Simulation summary

r2SCAN+rVV10 run on cubic SrZrO3(110) grown on KSmS2(10-14) finished: W_sep = 0.87 J m-2, closest atomic contact across the interface = 2.26 Å, potential step due to the interface dipole = 0.05 eV